Calculated properties

DFT-r2SCAN run on Zr3TaCo8 [R3m] finished: bare plasma frequency ωpl = 2.54 eV, root-mean-square Fermi velocity = 2.15 ×10⁵ m/s, resistivity–mean free path product (ρλ) = 17.8 ×10⁻¹⁶ Ω m², lowest Drude plasma frequency = 2.24 eV, ħω_p (max) = 2.68 eV, ρλ along the most favorable axis = 16.1 ×10⁻¹⁶ Ω m²
r2SCAN+U run on NiTiMoO6 [Cm] finished: average volume per atom = 12 Å³/atom
r2SCAN+rVV10 run on amorphous Ta0.75Ba0.13Ge0.12O2.25 (remark: a learned potential made the glass) finished: phonon heat capacity Cv(100 K) in the harmonic approximation = 0.137 kJ/(kg K), phonon heat capacity Cv(150 K) in the harmonic approximation = 0.196 kJ/(kg K), phonon heat capacity Cv(200 K) in the harmonic approximation = 0.242 kJ/(kg K), phonon heat capacity Cv(250 K) in the harmonic approximation = 0.277 kJ/(kg K), phonon heat capacity Cv(300 K) in the harmonic approximation = 0.303 kJ/(kg K), phonon heat capacity Cv(400 K) in the harmonic approximation = 0.338 kJ/(kg K)
r2SCAN+U run on VCrSc2O6 [#146] finished: mean Bader basin volume V_Bader of Sc = 8.5 Å^3, mean Bader basin volume V_Bader of Cr = 7.8 Å^3, mean Bader basin volume V_Bader of V = 7.9 Å^3, mean Bader basin volume V_Bader of O = 12.4 Å^3
DFT-PBEsol run on PtRhScMg [#216] finished: average volume per atom = 16 Å³/atom
r2SCAN+rVV10 run on SnZrSe4 [#44] finished: average volume per atom = 26 Å³/atom
DFT-r2SCAN run on Bi2ZrO6 [P312] finished: B0 = 129 GPa
DFT-r2SCAN run on Ga2Co3 [#123] (remark: the magnetic order is undecided) finished: magnetic moment per atom = 0.5 μ_B/atom